Simulation summary

Q: What does r²SCAN+rVV10 give for Ba2AuZrS5 (space group Cmc21)?
A: The unit-cell volume is 900.7 Å³, the number of formula units Z is 4 and the volume per atom is 25.02 Å³.

Q: What does r2SCAN meta-GGA give for LiUVO6 (space group P-1, no. 2)?
A: The unit-cell volume (18 atoms) is 288.4 Å³.

Task: estimate the MACE-MPA-0 (machine-learned potential) result for KNaCeCl6 (space group Cm, no. 8).
Answer: unit-cell volume 604.8 Å³ and number of formula units Z 2

Task: estimate the r2SCAN meta-GGA result for Mn2CoB2 (space group P4/mbm).
Answer: unit-cell volume 90.80 Å³, number of formula units Z 2 and volume per atom 9.080 Å³

Task: estimate the r2SCAN meta-GGA result for SrHfGeO5 (space group C2/c, no. 15).
Answer: unit-cell volume (Z = 4) 447.4 Å³

Q: What does Stillinger-Weber (force field) give for Cd5ZnS3Se3 (space group P3m1, no. 156)?
A: The unit-cell volume (Z = 1) is 302.5 Å³.

Q: What does r2SCAN meta-GGA give for Y5Ga2Pb13 (space group Pmm2)?
A: The unit-cell volume is 559.6 Å³ and the number of atoms in the cell is 20.

Q: What does r²SCAN+U give for LiCoGeO4 (space group P4122)?
A: The unit-cell volume is 260.7 Å³ and the number of atoms in the cell is 28.

Task: estimate the HISS result for PdAu2Zn2 (space group R-3m).
Answer: unit-cell volume (hexagonal axes, Z = 3) 232.8 Å³

Q: What does rigid-ion Morse (force field) give for MnZnO2 (space group Cm, no. 8) (remark: doubtful)?
A: The unit-cell volume (8 atoms) is 101.8 Å³.

Q: What does GGA-PBEsol give for K2MoF5 (space group P4/mmm, no. 123) (remark: not the ground state; doubtful: two programs disagree under PBEsol)?
A: The unit-cell volume is 150.4 Å³ and the number of formula units Z is 1.

Task: estimate the r2SCAN meta-GGA result for Zn4TeSe3 (space group I-42m, no. 121).
Answer: unit-cell volume 385.8 Å³, number of formula units Z 2 and volume per atom 24.11 Å³

Q: What does r²SCAN+D3(BJ)-ATM give for SrCd6ZnAg3 (space group Amm2, no. 38)?
A: The unit-cell volume is 477.2 Å³ and the number of atoms in the cell is 22.

Task: estimate the r²SCAN+rVV10 result for YPd3Bi3 (space group P4/nmm, no. 129).
Answer: unit-cell volume (Z = 2) 324.5 Å³

Q: What does r2SCAN meta-GGA give for In2GaAlP4 (space group R3m, no. 160)?
A: The unit-cell volume (hexagonal axes, 24 atoms) is 552.1 Å³.

Task: estimate the r²SCAN+rVV10 result for KLiUSe3 (space group P21/m, no. 11).
Answer: unit-cell volume (Z = 2) 338.4 Å³ and volume per atom 28.20 Å³

Task: estimate the r2SCAN meta-GGA result for cubic double perovskite Sr2AlNbO6.
Answer: unit-cell volume (40 atoms) 472.4 Å³

Q: What does MACE-MPA-0+D3(BJ) (machine-learned potential) give for In4TeSe2S (space group Pm, no. 6)?
A: The unit-cell volume is 244.6 Å³ and the number of formula units Z is 1.

Q: What does r2SCAN meta-GGA give for CeTh6HfO16 (space group F-43m, no. 216)?
A: The unit-cell volume (96 atoms) is 1370 Å³.

Q: What does r²SCAN+rVV10 give for MoSnS2Se2 (space group C2/m)?
A: The unit-cell volume is 268.0 Å³ and the number of formula units Z is 2.

Q: What does PBE+U give for Mn2Mo2O7 (space group Fdd2)?
A: The unit-cell volume is 1240 Å³ and the number of atoms in the cell is 88.

Q: What does r2SCAN meta-GGA give for Co2PtAl3 (space group P4/mmm, no. 123)?
A: The unit-cell volume (6 atoms) is 74.94 Å³.

Q: What does HSE06 hybrid DFT give for MgPdZn2 (space group P4/mmm)?
A: The unit-cell volume is 61.39 Å³ and the number of formula units Z is 1.

Q: What does PET-OMAD-S (machine-learned potential) give for PbSnC2 (space group P-4m2, no. 115)?
A: The unit-cell volume (4 atoms) is 68.11 Å³.

Task: estimate the MACE-MPA-0 (machine-learned potential) result for Zn4SiGe3O12 (space group P-1, no. 2).
Answer: unit-cell volume 188.5 Å³ and number of formula units Z 1

Q: What does GGA-PBEsol give for MoTe2 (space group C2/m, no. 12)?
A: The unit-cell volume is 305.3 Å³ and the number of atoms in the cell is 12.

Task: estimate the r²SCAN+rVV10 result for KAlSiTeSe3 (space group P1).
Answer: unit-cell volume (Z = 1) 213.1 Å³

Q: What does r2SCAN meta-GGA give for Hf6MnSi2 (space group P-62m)?
A: The unit-cell volume (9 atoms) is 170.4 Å³ and the volume per atom is 18.93 Å³.

Q: What does r²SCANh give for Li2HfTiRh2GeSi (space group R3m)?
A: The unit-cell volume (hexagonal axes) is 333.1 Å³ and the number of formula units Z is 3.

Q: What does OFR2 give for Cs2AgRhCl6 (space group Fm-3m, no. 225)?
A: The unit-cell volume is 1010 Å³ and the number of formula units Z is 4.

Q: What does HSEsol give for Co2VGa (space group Fm-3m)?
A: The unit-cell volume (Z = 4) is 184.5 Å³ and the volume per atom is 11.53 Å³.

Task: estimate the GGA-PBEsol result for PbGe9 (space group Imm2, no. 44).
Answer: unit-cell volume 508.9 Å³ and number of atoms in the cell 20